Calculated properties

1. Fe2NiSi (F-43m): DFT (r2SCAN) K0 211 GPa
2. LuPd (110) (Pm-3m)/CaZn₂P₂ (0001) (P-3m1) interface: r2SCAN+rVV10 shortest interatomic distance across the interface 2.50 Å, interface dipole barrier -0.61 eV